Formula	Symmetry	System	Functional	Remark	Result	experiment
Cl1 Na1 S25 Zn25	R3	-	DFT-r2SCAN	-	density 4.01 g cm⁻³; decomposition energy (negative if stable) 34 meV per atom; crystal binding energy relative to isolated atoms 3.16 eV atom⁻¹	-
Cu2 Sc1 Si2	I4/mmm	-	DFT-r2SCAN	-	density 5.23 g cm⁻³; decomposition energy (negative if stable) -35 meV per atom; crystal binding energy relative to isolated atoms 4.76 eV atom⁻¹; density of states at the Fermi level 0.20 per eV per atom	-
Ag4 Yb1	I4/m	-	DFT-PBE	-	volume 20.1 Å3/atom	-
Rb4 Te4 Ti1	I4̄2m	-	r2SCAN+rVV10	-	net spin moment 0.00 μB per atom	-
Ge1 Hf1 N2	P6̄m2	-	DFT-PBEsol	-	lowest zone-centre optic mode frequency (negative when imaginary) -257.1 cm-1	-
Ag2 Ba1 Te4 Zr1	Cmm2	+0.5% uniaxial deformation along [010]	DFT-PBE	-	calculated E_g (direct) 1.549 eV	-
H1 Na1 Te1	P2₁/m	-	DFT-r2SCAN	-	volume 24.1 Å3/atom	-
Ti2HfCN2	P3m1	-	DFT-r2SCAN	-	volume 10.5 Å3/atom	-
GeSn5N8	F-43m	+3% uniaxial strain along [001], other dimensions held	SCAN	-	energy difference ΔE with respect to the unstrained lattice 9.739 meV per atom; uniaxial stress (+ tensile, − compressive) 8.447 GPa	-
rock-salt scandium antimonide	-	+1% biaxial (110) strain at constant perpendicular cell length	DFT-PBEsol	-	average DOS within approximately ±0.2 eV of the Fermi level 0.184 states/eV per atom; average v_F 6.764 10⁵ m/s; polarization-averaged intraband plasma energy 2.935 eV; direction-averaged ρλ 39.49 10⁻¹⁶ Ω m²; energy difference ΔE with respect to the unstrained lattice 2.501 meV per atom; average in-plane normal stress (+ tensile, − compressive) 1.608 GPa	-
Na1 O6 Sc1 Ti2	P2₁/m	-	DFT-HSE06	-	calculated direct gap E_g^dir 4.26 eV; density 4.17 g cm⁻³	-
cubic strontium fluoride	-	(110) plane strained biaxially by -0.75%	WC	doubtful	reciprocal of the direction-averaged inverse hole effective mass 2.096 m0	-
K1 Na2 S4 Sb1 (001) surface	I4̄2m	11.7-Å-thick slab	DFT-r2SCAN	-	surface EA 3.70 eV	-
ordered Mg₀.₇₅Zn₀.₂₅O	Pm3̄m	(001) plane strained biaxially by -1%	PET-MAD-S 1.6 (machine-learned potential)	-	energy difference ΔE with respect to the unstrained lattice 1.915 meV per atom; average in-plane normal stress (+ tensile, − compressive) -3.369 GPa	-
Cr3GeN	Pmc21	-	DFT-r2SCAN	-	modulus of rigidity 54 GPa; modulus of elasticity 140 GPa	-
Li1 Mg1 Si1	P6̄2m	-	a learned potential, harmonic, on a structure that the potential relaxed and DFT didn't	-	lowest Γ-point optical phonon frequency from a machine-learned potential (negative if imaginary) 116 cm-1; ML-potential frequency of the top Gamma-point phonon excluding the LO shift 404 cm-1; lowest phonon frequency at cell-doubling wavevectors from a machine-learning potential (negative if imaginary) -242 cm-1; largest imaginary phonon frequency from a machine-learning potential (given as negative, 0 if none) -242 cm-1; maximum phonon frequency (machine-learning potential) 416 cm-1	-
Br3 Rb1 Sc1	P6₃/mmc	-	r2SCAN+rVV10	-	density 4.03 g cm⁻³; decomposition energy (negative if stable) 0 meV per atom; crystal binding energy relative to isolated atoms 3.78 eV atom⁻¹; density of states at the Fermi level 0.39 per eV per atom	-
Al6 Fe2 Na1 Si3	P6/mmm	-	DFT-r2SCAN	-	phonon-limited resistivity at 300 K along the most conductive direction (r2SCAN) 21.23 μΩ-cm; resistivity anisotropy ρ_max/ρ_min (r2SCAN) 1.03; phonon-limited resistivity at 77 K from the Ziman formula (r2SCAN) 2.07 μΩ-cm; temperature coefficient of the phonon-limited resistivity at 300 K in r2SCAN 0.40 % per K; Drude mean free time of electrons at 300 K from the r2SCAN functional 19.9 fs; r2SCAN plasma frequency 3.36 eV	-
Be2 Pd1 Rh1	P4/mmm	-	DFT-r2SCAN	-	E_form -0.67 eV atom⁻¹	-
C1 N1 Ti2	P4/mmm	-	DFT-PBE	-	volume 9.9 Å3/atom	-
O2 Sb1 Tl1	C2/c	-	r2SCAN+rVV10	-	density 7.47 g cm⁻³; crystal binding energy relative to isolated atoms 3.93 eV atom⁻¹	-
zinc oxide	-	(0001) plane strained biaxially by +3.6%	Tersoff (force field)	-	energy difference ΔE with respect to the unstrained lattice 20.81 meV per atom; average in-plane normal stress (+ tensile, − compressive) 7.581 GPa	-
Al1 Cu2 Ru1	F4̄3m	-	DFT-PBEsol	-	Poisson's ratio (Voigt–Reuss–Hill average) 0.357	-
rhombohedral GaLaO3	R-3c	-	HSEsol	-	calculated bandgap energy 5.38 eV	GaLaO3 (orthorhombic perovskite, Pnma): band gap = 4.4 eV